[HSE] NaP (space group P212121, no. 19), N replacing P (N_P), site 4a at 0.11 0.56 0.53: (+/0) level relative to the valence band maximum = 0.13 eV, (+/0) level's depth below the conduction band minimum = 1.42 eV, (0/-) level relative to the valence band maximum = 1.51 eV, (0/-) level's depth below the conduction band minimum = 0.04 eV